1. Li<sub>2</sub>HgZnF<sub>8</sub> (C2/m, no. 12): DFT (r2SCAN) magnetic moment per formula unit 1.27 μB
2. K2CrVCl6 (I4/m): r²SCAN+U total magnetization per formula unit 0.00 μB
3. CeGe3Pd5 (Pnma): DFT (r2SCAN) magnetic moment 1.05 μB/formula unit
4. YTiSi (P4/nmm, no. 129): r²SCAN+D4 total magnetic moment 0.46 μB/formula unit
5. Fe<sub>3</sub>InO<sub>6</sub> (Ia-3, no. 206): r²SCAN+U magnetic moment per formula unit 0.00 μB
6. Sr8Be2GeSi5B4O28 (P1): DFT (r2SCAN) total magnetization per formula unit 0.00 μB
7. Ta<sub>4</sub>B<sub>2</sub>N<sub>3</sub> (P-6m2, no. 187): DFT (PBE) total spin moment per formula unit 0.00 μB
8. Rb<sub>2</sub>CrTlF<sub>6</sub> (Fm-3m, no. 225): vdW-DF-cx (remark: other calculations of this phase find no net moment) total spin moment per formula unit 3.0 μB
9. Mn<sub>2</sub>FePt<sub>8</sub> (C2/m, no. 12): DFT (r2SCAN) magnetic moment 4.43 μB/formula unit
10. TaRh4 (I4/m): DFT (r2SCAN) net magnetic moment 0.00 μB per formula unit
11. NaGaNpO<sub>5</sub> (C2/c, no. 15): r²SCAN+U net magnetic moment 0.00 μB per formula unit
12. KHf<sub>20</sub>HTe<sub>8</sub> (P1, no. 1): r²SCAN+rVV10 total magnetic moment 0.00 μB per formula unit
13. KHg2AlO4 (P2/c): DFT (r2SCAN) net moment per formula unit 0.00 μB
14. LaInBi<sub>2</sub> (P2<sub>1</sub>/m, no. 11): DFT (r2SCAN) total spin moment 0.00 μB per formula unit
15. SrNb2O4 (Pbcm): DFT (r2SCAN) net magnetic moment 0.00 μB/formula unit
16. SnReSe<sub>4</sub> (P2/m, no. 10): rev-vdW-DF2 (remark: another spin order may be lower) total magnetic moment per formula unit 0.80 μB
17. Y<sub>2</sub>Mn<sub>3</sub>OsSi<sub>4</sub> (P-4m2, no. 115): DFT (r2SCAN) (remark: another spin order may be lower) total magnetic moment 7.03 μB per formula unit
18. NaCaFe6Ti7TaO24 (R3): r²SCAN+U (remark: the magnetic order is undecided) magnetic moment per formula unit 0.00 μB
19. CoCu<sub>4</sub> (C2/m, no. 12): hybrid DFT (HSE06) (remark: another spin order may be lower) total magnetization per formula unit 2.02 μB
20. β-triuranium octoxide: PBEsol+U+SOC (remark: other calculations of this phase find no net moment) total spin moment per formula unit 1.33 μB
21. GaBr (gallium(I) bromide) (Cmcm, no. 63): optB86b-vdW net moment 0.00 μB/formula unit
22. Ti<sub>3</sub>Cu<sub>3</sub>Sb<sub>4</sub> (R-3m, no. 166): r²SCAN+rVV10 magnetic moment 0.00 μB per formula unit
23. Hf<sub>4</sub>AgZn (P4/mmm, no. 123): DFT (r2SCAN) total spin moment per formula unit 0.00 μB
24. TlPbVBr<sub>6</sub> (P312, no. 149): r²SCAN+U+rVV10 magnetic moment per formula unit 2.00 μB